formula & symmetry & method & result \\
\hline
AgInTi6 & Pm-3, No. 200 & SevenNet-l3i5 (machine-learned potential) & unit cell volume 140.1 Å³; number of formula units Z 1 \\
AlAuLa & P-62m, No. 189 & r2SCAN+rVV10+SOC & unit cell volume 205.7 Å³; number of atoms in the cell 9; volume per atom 22.86 Å³ \\